{"compound": "SrAl2H2", "space_group": "P-3m1", "method": "r2SCAN with spin–orbit coupling", "remark": "The undoped crystal's own electrons and holes change the coefficient by 10 μV/K or more up to 10²⁰ per cm³ at 300 K, up to 10²⁰ at 600 K and up to 10²⁰ at 900 K, and the second set's often at heavier doping and lower temperature too. Those values, of which some even have their sign reversed, hang on the overlap, and on giving electrons and holes the same relaxation time. r2SCAN can close a real gap. HSE06 gives these bands no gap", "equilibrium electron-hole pair density of the undoped crystal at room temperature [cm^-3]": 1.7e+20, "equilibrium electron-hole pair density of the undoped crystal at 600 K [cm^-3]": 1.9e+20, "equilibrium electron-hole pair density of the undoped crystal at 900 K [cm^-3]": 2.2e+20}
{"compound": "GeTe", "space_group": "Pnma", "method": "HSE06 with spin–orbit coupling", "equilibrium electron-hole pair density of the undoped crystal at room temperature [cm^-3]": 1.2e+15, "equilibrium electron-hole pair density of the undoped crystal at 600 K [cm^-3]": 3.6e+17, "equilibrium electron-hole pair density of the undoped crystal at 900 K [cm^-3]": 3.3e+18}
{"compound": "beta-SnSe", "space_group": "Cmcm", "method": "r2SCAN with spin–orbit coupling", "remark": "The undoped crystal's own electrons and holes change the coefficient by 10 μV/K or more up to 10¹⁸ per cm³ at 600 K and up to 10¹⁹ at 900 K, and the second set's often at heavier doping and lower temperature too. Those values hang on the gap, and on giving electrons and holes the same relaxation time. r2SCAN usually makes a gap too narrow. HSE06 gives these bands a gap of 0.45 eV", "equilibrium electron-hole pair density of the undoped crystal at room temperature [cm^-3]": 1.9e+16, "equilibrium electron-hole pair density of the undoped crystal at 600 K [cm^-3]": 1e+18, "equilibrium electron-hole pair density of the undoped crystal at 900 K [cm^-3]": 5.9e+18}
{"compound": "wurtzite CdSe", "space_group": "P63mc", "method": "HSE06 with spin–orbit coupling", "equilibrium electron-hole pair density of the undoped crystal at 900 K [cm^-3]": 2.6e+15}
{"compound": "RhIn3", "space_group": "P42/mnm", "method": "HSE06 with spin–orbit coupling", "equilibrium electron-hole pair density of the undoped crystal at room temperature [cm^-3]": 7.3e+20, "equilibrium electron-hole pair density of the undoped crystal at 600 K [cm^-3]": 7.6e+20, "equilibrium electron-hole pair density of the undoped crystal at 900 K [cm^-3]": 8.2e+20}
{"compound": "SrBiCuSe3", "space_group": "P2_1/m", "method": "HSE06 with spin–orbit coupling", "equilibrium electron-hole pair density of the undoped crystal at 600 K [cm^-3]": 2.1e+16, "equilibrium electron-hole pair density of the undoped crystal at 900 K [cm^-3]": 6.7e+17}